At the r²SCAN+rVV10 level, orthorhombic RuB₂ (100)/tetragonal MgH₂ (100), lattice match 2 (remark: this method failed a lab check: work of separation) shows a separation work of 2.29 J/m^2.
According to r²SCAN+rVV10, cubic KBr (100)/tetragonal CdZnTe₂ (001) [zincblende (100)], lattice match 2 has a separation work of 0.310 J/m^2, a d_min (film–substrate) of 2.65 Å and an interfacial dipole shift of -1.14 eV.